First-principles data

Within r2SCAN meta-GGA, H3 K1 O6 P2 (P2$_{1}$/c) is found to have an energy above hull (E$_{hull}$) of 50 meV/atom, an E$_{coh}$ of 4.44 eV per atom and a ρ$_{calc}$ of 2.18 g/cc.
CuMgGe2O6 (C2/c) was studied in r2SCAN meta-GGA, where its energy above hull (E$_{hull}$) equals 34 meV/atom, its E$_{coh}$ equals 4.88 eV per atom and its ρ$_{calc}$ equals 4.96 g/cc.
Bi1 O6 Pt1 Sc1 (P4$_{2}$nm) was studied in r2SCAN meta-GGA, where its energy above hull (E$_{hull}$) equals 65 meV/atom, its E$_{coh}$ equals 4.86 eV per atom, its ρ$_{calc}$ equals 8.21 g/cc and its ΔE$_{f}$ with SOC equals -1.595 eV per atom.
Within r2SCAN+U+rVV10, Br8 Fe2 Fr3 (Cm) is found to have an energy above hull (E$_{hull}$) of 41 meV/atom, a ρ$_{calc}$ of 4.71 g/cc and a ΔE$_{f}$ with SOC of -1.345 eV per atom.
Within r2SCAN meta-GGA, B2 Cl2 Er2 O5 (Pbam) (remark: 4f levels left out) is found to have an energy above hull (E$_{hull}$) of 6 meV/atom and a ρ$_{calc}$ of 4.34 g/cc.
Within r2SCAN+U, InAlCrF6 (C2) is found to have an energy above hull (E$_{hull}$) of 105 meV/atom and a ρ$_{calc}$ of 3.54 g/cc.
Within r2SCAN meta-GGA, monoclinic Cd$_{3}$TeO$_{6}$ is found to have an energy above hull (E$_{hull}$) of 10 meV/atom, an E$_{coh}$ of 3.56 eV per atom, a ρ$_{calc}$ of 7.42 g/cc and a ΔE$_{f}$ with SOC of -1.296 eV per atom.
RaTa6O16 (Amm2) was studied in r2SCAN meta-GGA, where its energy above hull (E$_{hull}$) equals 14 meV/atom, its E$_{coh}$ equals 7.25 eV per atom, its ρ$_{calc}$ equals 8.54 g/cc and its ΔE$_{f}$ with SOC equals -3.132 eV per atom.